Calculated properties

PBEsol predicts that Al7As5Sb2 (space group #160) has a unit-cell volume (hexagonal axes) of 1032 Å³ and a number of atoms in the cell of 42. rev-vdW-DF2 predicts that ReMoVSe5Te (space group #8) has a conventional cell volume of 380.9 Å³ and a number of formula units Z of 2. r2SCAN gives LiZnP (lithium zinc phosphide) (space group #36) a volume of the unit cell (12 atoms) of 179.7 Å³. rev-vdW-DF2 gives PbCdSe2 (space group #59) a unit cell volume of 234.5 Å³ and a number of atoms in the cell of 8. PBE gives Ge (germanium) a cell volume V (8 atoms) of 191.7 Å³. PBE gives Sr2BiNbO6 (space group #123) a conventional cell volume (Z = 1) of 155.7 Å³. HSE06 gives NiAs-type manganese(II) oxide a volume of the unit cell of 43.68 Å³ and a number of atoms in the cell of 4. PBEsol gives CaAgTeF (space group #129) a unit cell volume of 160.7 Å³ and a number of formula units Z of 2. HSE06 gives Li2Zn2InGaP4 (space group P3m1) a unit cell volume of 182.7 Å³ and a number of formula units Z of 1. PBE0 predicts that Ba3LaH8 (space group #221) has a volume of the unit cell (12 atoms) of 228.5 Å³. r2SCAN predicts that Sc3Ag3TeSe5 (space group #157) has a unit cell volume (12 atoms) of 271.4 Å³. r2SCAN predicts that BiTi2PS2 (space group #166) has a conventional cell volume (hexagonal axes, 18 atoms) of 358.9 Å³ and a volume per atom of 19.94 Å³. r²SCAN+U predicts that TlNiP3O9 (space group #146) has a volume of the unit cell (hexagonal axes) of 641.8 Å³, a number of formula units Z of 3 and a volume per atom of 15.28 Å³. LDA predicts that ZrGeO4 (zirconium germanate) (space group #88) has a unit cell volume of 245.2 Å³ and a number of atoms in the cell of 24. SevenNet-l3i5 (machine-learned potential) gives Al7P2As3Sb2 (space group #160) a unit cell volume (hexagonal axes, 42 atoms) of 1029 Å³. r2SCAN gives Zn8TeSe7 (space group F-43m) a volume of the conventional unit cell of 1501 Å³ and a number of atoms in the cell of 64.